Calculated properties

[r2SCAN] LaRuIn5 [P4/mmm] (remark: metallic, and in good metals electrons carry most of the heat): electronic thermal conductivity by Wiedemann Franz at 300 K = 38 W/(m K), bulk over shear modulus = 1.70, longitudinal sound speed = 4.06 km/s, transverse sound speed = 2.33 km/s, mean sound speed = 2.59 km/s, Debye temperature = 266 K, minimum lattice thermal conductivity = 0.58 W/(m K)
[r2SCAN] zinc silicate phase II, evaluated at temperature T = 300 K: frequency below which heat is carried in 100 nm grains (50%) = 78 cm-1, frequency below which heat is carried in 100 nm grains (90%) = 191 cm-1
[r2SCAN+rVV10] AgTeF5 [Pnma]: hole mass (along c) = 3.2 m_e
[r2SCAN] ScPt12Sn3 [P4/mmm]: wavelength (dip in reflectance) = 740 nm, reflectance (dip in reflectance) = 55 %
[r2SCAN] BaMgZnGa2 [I-4m2]: volume = 24 Å³/atom
[HSEsol, of the electrons alone, at long wavelengths] ordered Cd0.25Zn0.75Te [P-43m]: birefringence = 0.000, refractive index = 2.725
[r2SCAN] Rb3AuSn4 [Pmmn], (110) surface: surface energy = 0.2 J/m2
[r2SCAN] Ba3InNb2O9 [P-3m1]: largest spin moment within a sphere = 0.23 μB
[r2SCAN + SOC] Zn4InGaO7 [P63/mmc], valence-band holes: Seebeck coefficient at 900 K (doping 1e+18 per cm³) = 776 μV/K, Seebeck coefficient at 900 K (doping 1e+19 per cm³) = 579 μV/K, Seebeck coefficient at 900 K (doping 1e+20 per cm³) = 381 μV/K, Seebeck coefficient at 900 K (doping 1e+21 per cm³) = 185 μV/K
[r2SCAN+rVV10] Na3PaSn2Te6 [C2/m]: energy above hull = 0.0 meV/atom, cohesive energy = 3.54 eV/atom, density = 5.65 g/cm³, formation energy with spin-orbit coupling = -0.853 eV/atom
[r2SCAN] Sr4AgTi3O12 [Im-3m]: volume = 12 Å³/atom
[r2SCAN with hybrid band edges] amorphous BaTiO3 on 4H-SiC (remark: a learned potential made the glass): hole barrier = 2.357 eV